Calculated properties

According to r2SCAN meta-GGA, GdNiC$_2$ (No. 9) has a unit cell volume (16 atoms) of 198.6 Å³.
According to GGA-PBE, silver(II) oxide (No. 12) has a cell volume V of 115.4 Å³, a number of atoms in the cell of 8 and a volume per atom of 14.42 Å³.
At the GGA-PBEsol level, Ti$_7$V (No. 187) shows a cell volume (8 atoms) of 129.9 Å³ and a volume per atom of 16.24 Å³.
According to PET-OMAD-S (machine-learned potential), NaCaP (No. 189) has a unit cell volume (Z = 3) of 199.6 Å³.